DFT results

HSE predicts that CrRhSnO6 (P42nm) has a sizes of the largest moments within atomic spheres (Cr) of 1.85 μB, a sizes of the largest moments within atomic spheres (Rh) of 0.55 μB and a sizes of the largest moments within atomic spheres (O) of 0.12 μB.

PET-MAD, harmonic, on a structure that the potential relaxed and DFT didn't gives Tl7Th6F31 (R3) (element: F) a lowest optical phonon at Γ (negative if imaginary) by a learned potential of 31 cm⁻¹, a highest phonon at Γ without the LO shift by a learned potential of 516 cm⁻¹, a lowest phonon among the waves that double the cell (negative if imaginary) by a learned potential of 21 cm⁻¹, a most imaginary phonon (negative, or 0 if there is none) by a learned potential of 0 cm⁻¹, a top of the phonon spectrum by a learned potential of 520 cm⁻¹ and a mean phonon frequency by a learned potential of 191 cm⁻¹.

r²SCAN predicts that NdIrSi3 (I4mm) has a colour CIELAB (L*) of 78, a colour CIELAB (a*) of 1, a colour CIELAB (b*) of 2 and a colour CIELAB (C*) of 2.

PET-OMat-S (machine-learned potential) gives VRuCoAg (Pmmm) a bulk modulus of 182 GPa.

HSE gives KMnVF6 (P312) (-3% biaxial strain in the (0001) plane, other dimensions held) a calculated band gap of 3.55 eV.

r²SCAN predicts that Pd2Pt8Zn (C2/m) has a bulk modulus of 242 GPa.

r2SCAN with spin–orbit coupling gives hole carriers in SrTi2O5 (Cmcm) a highest power factor over relaxation time (300 K) of 16 ×10¹⁰ W/(m K² s), a highest power factor over relaxation time (600 K) of 30 ×10¹⁰ W/(m K² s) and a highest power factor over relaxation time (900 K) of 45 ×10¹⁰ W/(m K² s).

r²SCAN predicts that Ni2NbGa (P63/mmc) has an electrons per atom (filled shells, Ga 4p) of 2.6 and a band centre from the Fermi level (filled shells, Ga 4p) of -3.56 eV.

r²SCAN predicts that Ni4Pd5 (Immm) has a magnetisation of 0.51 T and a spin polarisation at Fermi level of -72 %.

r²SCAN gives CsLiLa2O4 (Cmcm) an energy above hull of 0.0 meV/atom, a cohesive energy of 5.61 eV/atom and a density of 5.62 g/cm³.

HSE gives SrMnF6 (R-3) a sizes of the largest moments within atomic spheres (Mn) of 2.53 μB.

Boltzmann equation in PET-MAD, on a structure that the potential relaxed and DFT didn't gives Cu2HgTiTe4 (P-42m) (temperature: 300) a mean lattice thermal conductivity at 300 K by the Boltzmann equation in a learned potential of 1.28 W/(m K), a lattice thermal conductivity in its best direction at 300 K by the Boltzmann equation in a learned potential of 1.40 W/(m K), a lattice thermal conductivity in its worst direction at 300 K by the Boltzmann equation in a learned potential of 1.05 W/(m K), a ratio of the best direction's lattice thermal conductivity to the worst's at 300 K by the Boltzmann equation in a learned potential of 1.33, a mean lattice thermal conductivity with one isotope of each element at 300 K by the Boltzmann equation in a learned potential of 1.30 W/(m K) and a mean width of the phonons, as a share of their frequency, at 300 K by the Boltzmann equation in a learned potential of 2.95 %.

rVV10 gives Ge2MnSe4 (R-3m) (at 1 GPa) a lowest optical phonon at the zone centre (negative if imaginary) of 35.24 cm⁻¹.

HSE gives C10H16MoN6 (P-1) a calculated least direct gap of 2.13 eV and a calculated band gap with spin-orbit coupling of 2.13 eV.

r2SCAN+rVV10 and r2SCAN predicts that MoSe2 (P-6m2) has a strongest infrared line of 287 cm-1, a strongest infrared line's intensity of 68.9 km/mol, a total infrared intensity of 91.9 km/mol and a highest polar longitudinal frequency of 355 cm-1.

r²SCAN predicts that Pd5Cu7 (C2/m) has a unscreened plasma energy of free electrons of 5.96 eV, a least unscreened plasma energy over polarisations of 5.51 eV, a plasmonic quality −ε1/ε2 at 633 nm of 0.57, a sunlight absorbed by an opaque piece of 33 %, a daylight through a 10 nm film of 27 % and a width of hyperbolic range of 0.00 eV.